Simulation summary

| formula | space group | method | result |
|---|---|---|---|
| triclinic Bi3O5 | P-1 | r²SCAN | volume 16.7 Å³/atom |
| monoclinic K3Ca2PaS6 | C2/m | r²SCAN+rVV10 shifted to the HSE06 gap | refractive index at long wavelengths 2.08; electronic permittivity 4.32; refractive index at 589 nm 2.17; birefringence at long wavelengths 0.065; birefringence at 589 nm 0.082; Abbe number 16 |